With r2SCAN, we obtain for Sn3GeO8 (Immm, orthorhombic) a n(Sn 5s) per atom summed over filled states of 0.6, a tin 5s band centre (filled states only, valence band top at zero) of -6.85 eV, a n(Sn 5p) per atom summed over filled states of 0.9, a tin 5p band centre (filled states only, valence band top at zero) of -4.11 eV, a n(Ge 4s) per atom summed over filled states of 0.6 and a germanium 4s band centre (filled states only, valence band top at zero) of -7.92 eV.
Calculations on Zn6TiO8 (Fm-3m, cubic) with r2SCAN yield an atomic volume of 10 Å³/atom.
Calculations on the (111) surface of Zn2Ti3O8 (C2/m) (ending in O over O and Ti) with r2SCAN yield an azimuthally averaged tensile surface stress of 0.0 N/m.
With r2SCAN, we obtain for BaCu2CrS4 (I222, orthorhombic) a NN Cu–S separation of 2.17 Å, a NN Cr–S separation of 2.21 Å and a NN Ba–S separation of 3.27 Å.
Calculations on the (001) surface of CaLuMn4Si4 (P4/mmm) with r2SCAN yield a work function Φ of 2.6 eV.
With r2SCAN, we obtain for Sr3YbRhO6 (R-3c) (at 600 K) a cubic-to-harmonic force ratio in percent at classical thermal displacements of 20, a Γ_4ph as a percentage of Γ_total for heat-carrying phonons of 8 and a Wigner coherence term as a percentage of total κL of 18.
With r2SCAN, we obtain for BaYF5 (P-1, triclinic) a n(Ba 5p) per atom summed over filled states of 5.9, a barium 5p band centre (filled states only, valence band top at zero) of -8.55 eV, a n(Y 4d) per atom summed over filled states of 0.9, an yttrium 4d band centre (filled states only, valence band top at zero) of -2.25 eV, a n(F 2p) per atom summed over filled states of 5.7 and a fluorine 2p band centre (filled states only, valence band top at zero) of -1.44 eV.
With r2SCAN+rVV10 with HSE06 band edges, we obtain for Eu_Cd in MgCdSe2 (P-4m2, tetragonal) an unpaired electron count at charge +1 of 6 and an unpaired electron count at charge 0 of 7.
With HSE06, we obtain for FeCm3O6 (Cmc2_1, orthorhombic) a largest site-projected moment magnitude in the curium atomic spheres of 6.42 μB, a maximum magnitude of the atomic-sphere moment μ(Fe) of 3.76 μB and a maximum magnitude of the atomic-sphere moment μ(O) of 0.18 μB.
With r2SCAN+rVV10, we obtain for CoGaNbS4 (Pnnm, orthorhombic) a magnetic moment of 0.0 μB/atom.
With r2SCAN, we obtain for Yb2CoH5 (I4mm) a Curie temperature TC of 40 K, a TMF of 47 K, a Curie–Weiss temperature of 47 K and a magnon bandwidth of 105 meV.
Calculations on SrPt4Si4 (I4/m, tetragonal) with r2SCAN yield a ρ × λ (worst axis) of 37.3 ×10⁻¹⁶ Ω m².
With r2SCAN, we obtain for ScCu5 (P6/mmm, hexagonal) a Vzz(Sc) of 3.82 ×10²¹ V/m², an EFG asymmetry parameter η at the Sc site of 0.00, an absolute value of eQV_zz/h at the scandium nucleus of 20.3 MHz and a highest zero-field quadrupole resonance frequency of the Sc nuclei of 4.35 MHz.
With r2SCAN, we obtain for the Mössbauer signal from 193Ir nuclei in Ca3IrGe3 (Cmcm, orthorhombic) an Ir isomer shift δ (vs. Ir metal) of -0.04 mm/s.
With r2SCAN, we obtain for CdP6N12H4 (Cmce) a me* (DOS) of 2.1 mₑ, a conduction-band effective DOS at 300 K of 7.5e+19 per cm³, a splitting between the lowest and second-lowest conduction bands of 0.00 eV, an effective mass (holes) of 3.5 mₑ, a DOS effective mass m*_DOS (holes) of 5.8 mₑ and an effective DOS Nv (T = 300 K) of 3.5e+20 per cm³.
With PBEsol, we obtain for In2AlGa3As6 (P1, triclinic) (constrained to the In2AlGa3P6 lattice) a min. optical phonon freq. at Γ (imag. as negative) of 34.61 cm-1.